Calculated properties

- InGa3As4 in Pm-3m, no. 221: MS-B86bl unit cell volume 162.5 Å³, number of formula units Z 1